Simulation summary

## Sc6Pt5 [Immm]
r2SCAN+rVV10 results
conventional cell volume: 409.6 Å³
number of formula units Z: 2
volume per atom: 18.62 Å³